Formula, Space group, Method, Result
Zr2TiS6, P-3m1, GGA-PBE, cell volume V (Z = 1) 166.9 Å³
TiWAl6, P4/mmm, DFT-LDA, cell volume V 118.2 Å³; number of atoms in the cell 8
Th₃ZrC₄, R3̄m, HSE, "cell volume V (hexagonal axes, Z = 3) 421.2 Å³"
Co2VGa, Fm-3m, optB88-vdW, cell volume V 190.2 Å³; number of atoms in the cell 16; volume per atom 11.89 Å³
SrIn₂P₂, P6₃/mmc, r²SCAN, cell volume V 264.0 Å³; number of atoms in the cell 10
Mn₂Sb₂O₇, Fd3̄m, r2SCAN+U, cell volume V (88 atoms) 1050 Å³
MgCdPt₂In₂, P4̄m2, GGA-PBEsol, cell volume V 126.5 Å³; number of formula units Z 1
Cs₂Zn₂BiP, P6̄m2, TPSS, cell volume V 204.0 Å³; number of atoms in the cell 6
YSc₃Hf₅Ge₈Se₂₄, Cm, r2SCAN+D4, cell volume V 2065 Å³; number of atoms in the cell 82
InAl3As2P2, Pm, GFN1-xTB (tight binding), cell volume V (8 atoms) 180.4 Å³
Na2YAgBr6, Fm-3m, GGA-PBE, cell volume V (Z = 4) 1402 Å³
Li₃₁Mg₈Mn₇N₂₈, P1, r2SCANh, cell volume V (Z = 1) 732.6 Å³; volume per atom 9.900 Å³
BaTiV₂O₈, P3̄m1, CHGNet 0.3.0 (machine-learned potential), cell volume V 197.8 Å³; number of formula units Z 1; volume per atom 16.49 Å³
NiPtH₆, R3̄, mBEEF, "cell volume V (hexagonal axes, 24 atoms) 190.2 Å³"
Ca₃LaGe₂, Pmc2₁, r²SCAN, cell volume V 341.7 Å³; number of atoms in the cell 12
K₂PdH₆, Fm3̄m, WC, cell volume V (36 atoms) 531.0 Å³
Cs₃Li₂CuTe₃, Pmmn, HSE06+D3, cell volume V (Z = 2) 555.5 Å³
NbPdSi₂, Pmma, PET-OMat-S (machine-learned potential), cell volume V (Z = 2) 122.4 Å³; volume per atom 15.30 Å³
nickeline (NiAs), P63/mmc, GGA-PBEsol, cell volume V (Z = 2) 55.62 Å³
Ti₈NiZn₃, P4/mmm, r2SCAN+rVV10, cell volume V (12 atoms) 186.2 Å³
Co₆PdNi, P3m1, SevenNet-0 (machine-learned potential), cell volume V 93.15 Å³; number of formula units Z 1; volume per atom 11.64 Å³
RbY(TeO₃)₂, Pnma, r2SCAN+D4, cell volume V 708.0 Å³; number of formula units Z 4
V2Al, I4/mmm, GGA-PBEsol, cell volume V 82.91 Å³; number of atoms in the cell 6; volume per atom 13.82 Å³
MgSc2SnN4, I-42m, DFT-LDA, cell volume V (16 atoms) 223.1 Å³